At the r2SCAN+rVV10 level, RbAgPaSe₃ (Cmcm) shows a max. atomic-sphere spin moment ms of 1.00 μB. According to r²SCAN, dinickel germanide (P4/nmm) has an absorptive part of the interband relative permittivity at 0.5 eV of 67, an absorptive part of the interband relative permittivity at 0.75 eV of 61, an absorptive part of the interband relative permittivity at 1 eV of 61, an absorptive part of the interband relative permittivity at 1.25 eV of 40, an absorptive part of the interband relative permittivity at 1.5 eV of 25 and an absorptive part of the interband relative permittivity at 2 eV of 21. At the HSE level, Ba8SrB6N12 (Pm-3m) shows a computed E_gap of 3.21 eV. At the HSE level, In₃AlP₂Sb₂ (P3m1) shows a G_VRH of 28.00 GPa, a Hill Young's modulus EH of 72.03 GPa, an elastic stiffness coefficient c11 of 93.60 GPa, an elastic stiffness coefficient c12 of 37.79 GPa, an elastic stiffness coefficient c13 of 30.82 GPa and an elastic stiffness coefficient c33 of 120.6 GPa.